Within r²SCAN, Pb2GeHgTe4 (space group Cmmm) is found to have a volume of the unit cell of 503.5 Å³ and a number of formula units Z of 2.
BaGeO (space group R3̄m) was studied in HSE, where its volume of the unit cell (hexagonal axes, 18 atoms) equals 493.1 Å³.
YSc2GaN4 (space group P4/mmm) was studied in r²SCAN, where its volume of the unit cell equals 95.92 Å³, its number of atoms in the cell equals 8 and its volume per atom equals 11.99 Å³.
HfZrSe4 (space group C2/m) was studied in PET-OMat-S+D3(BJ) (machine-learned potential), where its volume of the unit cell equals 291.9 Å³ and its number of formula units Z equals 2.
Within RPBE, KTlAl2H8 (space group Cmmm) (remark: doubtful) is found to have a volume of the unit cell (24 atoms) of 309.7 Å³.
HfTaSnS6 (space group Cm) was studied in rVV10, where its volume of the unit cell (Z = 2) equals 405.7 Å³.
Within r²SCAN, Pb2ScInS5 (space group Cmc21) is found to have a volume of the unit cell of 872.6 Å³ and a number of formula units Z of 4.
Bi₂Te₃ (space group R3̄m) was studied in PBE+D3(BJ), where its volume of the unit cell (hexagonal axes) equals 504.9 Å³ and its number of atoms in the cell equals 15.
LuAgMo₂O₈ (space group P3̄m1) was studied in r2SCAN+rVV10, where its volume of the unit cell (Z = 1) equals 192.7 Å³.
VSnO₄ (space group I4₁md) was studied in PET-OMat-S (machine-learned potential), where its volume of the unit cell equals 274.5 Å³ and its number of formula units Z equals 4.
Within r²SCAN, NaCoGeO₄ (space group P2/m) is found to have a volume of the unit cell (Z = 1) of 77.00 Å³.
Within rev-vdW-DF2, TaV₂N (space group C2/m) is found to have a volume of the unit cell of 98.92 Å³ and a number of atoms in the cell of 8.
Within GGA-PBE, GeTiCSn (space group Pmm2) is found to have a volume of the unit cell of 78.41 Å³ and a number of formula units Z of 1.
Within r²SCAN, Co3NiCu6 (space group R-3m) is found to have a volume of the unit cell (hexagonal axes, Z = 6) of 667.8 Å³.
Within r²SCAN, SrRhAl₄Si₂ (space group P4/mmm) is found to have a volume of the unit cell of 146.9 Å³ and a number of formula units Z of 1.
HfZrCN (space group Pm) was studied in GGA-PBEsol, where its volume of the unit cell equals 192.7 Å³, its number of atoms in the cell equals 16 and its volume per atom equals 12.04 Å³.
NaSn2As2 (space group R-3m) was studied in r²SCAN, where its volume of the unit cell (hexagonal axes, 15 atoms) equals 390.8 Å³.
CsVS₂ (space group C2/c) was studied in GGA-PBEsol, where its volume of the unit cell (Z = 4) equals 461.8 Å³ and its volume per atom equals 28.87 Å³.
BaGeP₂S₈ (space group C2/m) was studied in HSE, where its volume of the unit cell (24 atoms) equals 569.4 Å³.
Hf₄SiN₂ (space group Cmcm) was studied in r²SCAN, where its volume of the unit cell equals 410.8 Å³ and its number of formula units Z equals 4.
Within PET-OMat-S (machine-learned potential), SrAu₂As₂ (space group P4/nmm) is found to have a volume of the unit cell (10 atoms) of 227.5 Å³.
ZnCdO₂ (space group P4/mmm) was studied in GGA-PBE, where its volume of the unit cell equals 48.77 Å³ and its number of formula units Z equals 1.
AsS (space group Pbcn) was studied in r2SCAN+rVV10, where its volume of the unit cell (64 atoms) equals 1428 Å³.
Ga₂AlAs₃ (space group Imm2) was studied in GGA-PBE, where its volume of the unit cell equals 283.7 Å³ and its number of atoms in the cell equals 12.
Within HSE, BaNiO3-type BaTiS₃ is found to have a volume of the unit cell (Z = 2) of 232.1 Å³ and a volume per atom of 23.21 Å³.
Within GGA-PBE, C49 TiSi₂ (space group Cmcm) is found to have a volume of the unit cell (Z = 4) of 172.0 Å³.
Within GGA-PBEsol, BaAu₂GeTe₄ (space group I222) (remark: doubtful: it relaxed to a cell whose proportions differ from the given one's by over 8%) is found to have a volume of the unit cell of 502.7 Å³ and a number of atoms in the cell of 16.
Mg₉InSi₂ (space group P4/mmm) was studied in SG4, where its volume of the unit cell equals 239.2 Å³ and its number of formula units Z equals 1.
Within MACE-MPA-0+D3(BJ) (machine-learned potential), TiO₂ (space group P3₂21) is found to have a volume of the unit cell of 167.9 Å³ and a number of atoms in the cell of 9.
Ga₃As₂P (space group P3m1) was studied in GFN1-xTB (tight binding), where its volume of the unit cell (Z = 1) equals 140.9 Å³ and its volume per atom equals 23.48 Å³.
VCrB₈ (space group Pmmm) was studied in r²SCAN, where its volume of the unit cell (Z = 1) equals 76.00 Å³ and its volume per atom equals 7.600 Å³.
Within r²SCAN, Nb₅TcO₁₅ (space group Cc) is found to have a volume of the unit cell of 1002 Å³, a number of formula units Z of 4 and a volume per atom of 11.93 Å³.